Calculated properties

compound, symmetry, theory, ΔE relative to P2/c [meV/atom]
fergusonite yttrium tantalate, C2/c, GGA-PBEsol, 5.84